Q: What does hybrid DFT (HSE06) give for Ir4PtCu in Amm2?
A: The volume of the unit cell (Z = 2) is 167.0 Å³ and the volume per atom is 13.92 Å³.

Q: What does r2SCAN+rVV10 give for CsCuIn₂Br₈ in R3̄, no. 148?
A: The volume of the unit cell (hexagonal axes) is 1138 Å³ and the number of formula units Z is 3.

Q: What does DFT-PBEsol give for Mg₃IrAu₂ in P4/mmm, no. 123?
A: The volume of the unit cell (Z = 1) is 97.98 Å³.

Q: What does r2SCAN+rVV10 give for Sr₈Zn₄Ta₃SbO₂₀F₄ in P1, no. 1?
A: The volume of the unit cell is 509.2 Å³, the number of formula units Z is 1 and the volume per atom is 12.73 Å³.

Task: estimate the hybrid DFT (HSE06) result for scheelite-type NaNdW₂O₈ in I4̄, no. 82.
Answer: volume of the unit cell 325.2 Å³ and number of atoms in the cell 24

Task: estimate the DFT-PBEsol result for NbVB6 in Cm.
Answer: volume of the unit cell (16 atoms) 132.7 Å³

Q: What does PET-MAD-S 1.6+D3(BJ) (machine-learned potential) give for KHg₂InSe₄ in I222, no. 23?
A: The volume of the unit cell (16 atoms) is 483.7 Å³.

Task: estimate the MACE-MPA-0 (machine-learned potential) result for Li4CuCoO4 in P2/m.
Answer: volume of the unit cell (Z = 1) 97.41 Å³ and volume per atom 9.741 Å³

Q: What does r2SCAN+rVV10 give for Co(SH)S in P2₁/m, no. 11?
A: The volume of the unit cell is 115.0 Å³ and the number of atoms in the cell is 8.

Task: estimate the r2SCAN+rVV10 result for B2TeSe4 in I4/m.
Answer: volume of the unit cell (Z = 2) 300.7 Å³ and volume per atom 21.48 Å³

Task: estimate the rev-vdW-DF2 result for NbAu₂ in P6/mmm, no. 191.
Answer: volume of the unit cell (Z = 1) 51.90 Å³ and volume per atom 17.30 Å³

Task: estimate the DFT (r2SCAN) result for Co₂FeSi in Fm3̄m, no. 225.
Answer: volume of the unit cell (16 atoms) 175.7 Å³

Q: What does HISS give for MgAg₂Sn in P4/mmm, no. 123?
A: The volume of the unit cell is 78.37 Å³ and the number of atoms in the cell is 4.

Q: What does r2SCAN+rVV10 give for MnPS₃ in C2/m, no. 12?
A: The volume of the unit cell is 408.6 Å³ and the number of atoms in the cell is 20.

Q: What does DFT-PBEsol give for Rb₂AgVS₄ in Fddd, no. 70?
A: The volume of the unit cell (64 atoms) is 1746 Å³.

Task: estimate the PET-OMat-S (machine-learned potential) result for Sr₂FeCoO₆ in Fm3̄m, no. 225.
Answer: volume of the unit cell 467.3 Å³ and number of atoms in the cell 40